Task: estimate the r2SCAN+rVV10 result for K2Gd2Sb2Se9 in C2/m.
Answer: unit cell volume 3338 Å³, number of atoms in the cell 120 and volume per atom 27.82 Å³